Formula & Symmetry & Functional & Remark & Result \\
\hline
Sr$_2$HfZrN$_4$ & R$\bar{3}$m, No. 166 & HSE06 & - & total spin moment 0.00 μB per formula unit \\
Ca$_2$Co$_3$O$_8$ & P$\bar{1}$, No. 2 & r2SCAN+U & the magnetic order is undecided & total magnetic moment 1.00 μB/formula unit \\
VTcN$_4$H$_4$ & Pbcm, No. 57 & r2SCAN+rVV10 & - & magnetic moment 0.00 μB/formula unit \\
Lu$_2$Sc$_3$O$_7$ & C2/m, No. 12 & r2SCAN & - & net moment per formula unit 0.00 μB \\
copper sulphate & P2$_1$/m, No. 11 & rVV10 & not the ground state & magnetic moment 1.00 μB per formula unit \\
NiFe & P$\bar{6}$m2, No. 187 & PBEsol & - & total magnetic moment per formula unit 3.15 μB \\
BiCo(PO$_4$)$_2$ & P$\bar{3}$m1, No. 164 & r2SCAN+U & - & magnetic moment per formula unit 0.00 μB \\
LaHg$_2$ & P6/mmm, No. 191 & r2SCAN & - & total magnetization 0.23 μB per formula unit \\